First-principles data

Formula, Space group, System, Functional, Remark, Result, observed
monoclinic Hf2ZrTi3N6, #12, pressurized to 12 GPa, r2SCAN, -, density of states within about 0.4 eV of the Fermi energy 0.364 states/eV per atom, -
rhombohedral NaRhTe2, #166, -, HSE06, -, minimum optical phonon frequency ω_min at the Γ point (imaginary modes negative) 86.78 cm⁻¹, -
Al20La20O60 glass, -, "substitutional Sn impurity at the Al site (Sn_Al), site-averaged", HSE06, this method failed its lab check; a learned potential made the glass, donor level (0/+) above Ev 3.42 eV; donor ionization energy (0/+) 1.85 eV; acceptor ionization energy (−/0) 2.55 eV; acceptor level (−/0) below Ec 2.72 eV; transition level (−/+) above Ev 2.98 eV; transition level (−/+) below Ec 2.28 eV, -
cubic La2O3, -, native O interstitial (O_i), DD-RSH-CAM, -, double donor level (+/2+) above Ev 1.18 eV; double donor level (+/2+) below Ec 5.03 eV; donor level (0/+) above Ev 1.41 eV; donor ionization energy (0/+) 4.80 eV; transition level (2−/0) above Ev 2.60 eV; transition level (2−/0) below Ec 3.62 eV, -
tetragonal Ba3EuI8, #139, -, r2SCAN+rVV10, -, E_above_hull 48 meV per atom; E_coh 3.71 eV atom⁻¹; volumetric mass density 4.83 g cm⁻³; SOC-corrected formation energy -1.969 eV atom⁻¹, -
manaksite (KNaMnSi4O10), -, -, r2SCAN+U, -, main component Vzz of the EFG tensor at K 2.30 ×10²¹ V/m²; K quadrupolar asymmetry parameter ηQ 0.50; absolute value of eQV_zz/h at the potassium nucleus 3.35 MHz; highest K NQR frequency 1.74 MHz; main component Vzz of the EFG tensor at Na -1.53 ×10²¹ V/m²; Na quadrupolar asymmetry parameter ηQ 0.93, -
Sn2GeSi, I-42d, -, r2SCAN, -, electronic contribution to the dielectric constant 17.8; ionic contribution to the dielectric constant 0.36; refractive index n 4.22; refractive index anisotropy (Δn) 0.001; reflectivity below the band gap 0.380; electronic polarizability 22.7 Å³ per formula unit, -
monoclinic Al2B2N3As (010) surface, #8, 6.6 Å thick film, r2SCAN, -, surface energy per unit area 1.0 J/m², -
tetragonal ScMg2Pd9, #123, -, r2SCAN, -, Sc 3d PDOS at EF (states/eV/Sc atom) 0.64; Pd 4d PDOS at EF (states/eV/Pd atom) 0.92, -
Zr4InN, P2/m, -, r2SCAN, -, occupation n_2p per N atom 4.1; DOS-weighted average of E − EF over occupied N 2p states -4.86 eV, -
orthorhombic SrRh2O4, #59, -, r2SCAN, -, average Bader charge of Sr 1.62 e; average Bader charge of Rh 1.30 e; average Bader charge of O -1.06 e, -
α-quartz SiO2, #154, -, r2SCAN, -, average linear coefficient of thermal expansion (CTE) at 1000 K 10.7 ×10⁻⁶ K⁻¹; average linear coefficient of thermal expansion (CTE) at 1300 K 10.9 ×10⁻⁶ K⁻¹, -
K2OsBr2Cl4, C2/m, -, r2SCAN+rVV10, -, E_above_hull 2 meV per atom; E_coh 3.41 eV atom⁻¹; volumetric mass density 3.94 g cm⁻³; SOC-corrected formation energy -1.343 eV atom⁻¹, -
tetragonal KAlSiS4, #82, -, r2SCAN+rVV10, -, absolute value of eQV_zz/h at the aluminum nucleus 2.59 MHz; highest Al NQR frequency 0.777 MHz; main component Vzz of the EFG tensor at Si 2.32 ×10²¹ V/m²; Si quadrupolar asymmetry parameter ηQ 0.00; main component Vzz of the EFG tensor at S 12.1 ×10²¹ V/m²; S quadrupolar asymmetry parameter ηQ 0.47, -
hexagonal C40 TiSi2 (22-43) surface, -, -, PBEsol, -, vacuum work function 4.2 eV, TiSi2 (Fddd): work function = 3.95 eV
tetragonal GaCrTeO6 (101) surface, #102, "O-terminated, with Ga beneath, from the bulk band edges", HSE06, -, E_vac − E_CBM 4.3 eV, -
Cu2MoSe4, P-42m, Se vacancy, r2SCAN+rVV10 with HSE06 band edges, -, no. of unpaired electrons for defect charge +1 1; no. of unpaired electrons for defect charge 0 0.00, -
tetragonal CaY2Cu, #123, -, r2SCAN, -, main component Vzz of the EFG tensor at Ca -1.83 ×10²¹ V/m²; Ca quadrupolar asymmetry parameter ηQ 0.00; absolute value of eQV_zz/h at the calcium nucleus 1.81 MHz; highest Ca NQR frequency 0.388 MHz; main component Vzz of the EFG tensor at Y 0.97 ×10²¹ V/m²; Y quadrupolar asymmetry parameter ηQ 0.00, -
luzonite-type In0.25Ga0.75P, -, "native P interstitial (P_i), in the growth environment that most promotes this defect", r2SCAN with HSE06 band edges, -, formation energy ΔEf with the Fermi level at the center of the bandgap 3.35 eV, -
monoclinic Zr2W2N3, #12, +1.6% [100] uniaxial strain, BLYP, -, density of states within about 0.2 eV of the Fermi energy 0.256 states/eV per atom, -
rhombohedral Ba3LaRhO6, #167, T/K = 600, r2SCAN, -, phonon frequency at 50% of cumulative κ_lat (grain size 100 nm) 66 cm⁻¹; phonon frequency at 90% of cumulative κ_lat (grain size 100 nm) 206 cm⁻¹, -
fluoro-tremolite Ca2Mg5Si8O22F2, -, -, GW (G₀W₀@r2SCAN), -, calculated Eg^dir 8.76 eV; quasiparticle renormalization factor Z at the VBM 0.81; CBM quasiparticle weight Z 0.87, -
Pd2Cu2Ag2Au, C2/m, -, r2SCAN, -, C46 3.6 GPa, -
rhombohedral Zr2SbSe2, #166, -, r2SCAN+rVV10, -, real part of the dielectric function at 633 nm 7.3; ε2 at 633 nm 9.7, -
In3BP4, P-4m2, -, GFN1-xTB (tight binding), -, V/N 23 Å3/atom, -
RhAs2O6, C2/m, -, r2SCAN, -, C46 15.6 GPa, -
DyPtAs, P63/mmc, -, r2SCAN, -, minimum Pt–As interatomic distance 2.48 angstrom; minimum Dy–Pt interatomic distance 3.02 angstrom; minimum Dy–As interatomic distance 3.04 angstrom, -
tetragonal Pt4ZnAl3, #139, -, r2SCAN, -, Pt 5d PDOS at EF (states/eV/Pt atom) 0.28; Zn 3d PDOS at EF (states/eV/Zn atom) 0.008; Al 3p PDOS at EF (states/eV/Al atom) 0.28, -
monoclinic Sb3O2S2, #12, -, r2SCAN+rVV10, -, "CIELAB lightness 63; a* 1; CIELAB b* (+ yellow, − blue) -11; CIELAB chroma C* 11", -
monoclinic Sr6Ag3Au, #11, -, r2SCAN, -, average Bader charge of Sr 1.16 e; average Bader charge of Ag -1.69 e; average Bader charge of Au -1.87 e, -
monoclinic MgPbSn2Te4, #10, -, r2SCAN, -, lattice parameter along the a axis 7.718 angstrom; cell parameter along the b axis 4.476 angstrom; cell parameter along the c axis 7.772 angstrom; volumetric mass density 6.420 g cm⁻³; nearest-neighbor distance averaged over all atoms 3.113 angstrom, -
tetragonal AgHg2AlSe4, #121, -, r2SCAN+rVV10 and r2SCAN, signs depend on the cell's orientation, "piezoelectric polarisation per unit strain, e14 -0.64 C/m2; piezoelectric polarisation per unit strain, e36 -0.26 C/m2", -